{"formula": "MnAl3Ge", "sg": "P-1", "xc": "r2SCAN", "cell volume V [Å³]": 152.2, "number of atoms in the cell": 10, "volume per atom [Å³]": 15.22}